First-principles data

Ru$_{2}$UGd (space group P4/mmm, no. 123) was studied in r2SCAN meta-GGA, where its resistivity times mean free path along worst axis equals 24.8 ×10⁻¹⁶ Ω m² and its spin polarisation of current equals -40 %.